Calculated properties

formula & symmetry & functional & reflectivity (450 nm) [%] & reflectivity (550 nm) [%] & reflectivity (633 nm) [%] & reflectivity (650 nm) [%] \\
\hline
Zr6PTe2 & P-62m, no. 189 & r2SCAN meta-GGA & 46 & 60 & 61 & 60 \\
AuCoY2 & P4/mmm, no. 123 & r2SCAN meta-GGA & 41 & 45 & 45 & 45 \\
IrLaI & P-3m1, no. 164 & r2SCAN+rVV10 & 41 & 38 & 36 & 37 \\
Al3AuCu2Zr3 & P-62m, no. 189 & r2SCAN meta-GGA & 52 & 52 & 55 & 55 \\
Au2AgGeTe4 & I-42m, no. 121 & r2SCAN+rVV10 & 32 & 27 & 25 & 26 \\
Ca3Pt2Sn4 & C2/m & r2SCAN meta-GGA & 50 & 43 & 48 & 49 \\
TaZr3C4 & Pm-3m, no. 221 & r2SCAN meta-GGA & 40 & 39 & 36 & 35 \\
TbPtGe2 & Immm & r2SCAN meta-GGA & 47 & 47 & 50 & 50 \\
PdNi2Mn & P4/mmm, no. 123 & r2SCAN meta-GGA & 59 & 60 & 55 & 53 \\
Ga2RhLa8 & C2/m, no. 12 & r2SCAN meta-GGA & 60 & 63 & 63 & 63 \\
ZnNi2P & Pnma, no. 62 & r2SCAN meta-GGA & 43 & 47 & 50 & 50 \\
Rh8Y3Sr & R3m, no. 160 & r2SCAN meta-GGA & 57 & 59 & 72 & 73 \\
FeTa & Pm-3m, no. 221 & r2SCAN meta-GGA & 53 & 52 & 54 & 53 \\
PdSc2Si & Amm2, no. 38 & r2SCAN meta-GGA & 46 & 53 & 52 & 52 \\
Nb4SnC2Sb & P-6m2 & r2SCAN meta-GGA & 48 & 51 & 54 & 56 \\
CaBiO3 & R-3 & r2SCAN meta-GGA & 18 & 19 & 15 & 14 \\